First-principles data

Task: estimate the DFT (r2SCAN) result for Sn6Ni4Sc (I-42m, tetragonal).
Answer: energy above the convex hull 102 meV/atom, cohesive energy 4.03 eV per atom, density of states at the Fermi level 0.50 per eV per atom, unenhanced Sommerfeld coefficient γ 12.9 mJ/(mol K²), density 7.88 g/cm^3 and formation energy per atom including spin-orbit coupling -0.190 eV per atom

Task: estimate the r²SCAN+rVV10 result for Eu5Cd2Sb5O (Cmcm).
Answer: energy above the convex hull 0.0 meV/atom, cohesive energy 3.75 eV per atom, density of states at the Fermi level 0.75 per eV per atom, unenhanced Sommerfeld coefficient γ 23.0 mJ/(mol K²), density 7.39 g/cm^3 and formation energy per atom including spin-orbit coupling -1.333 eV per atom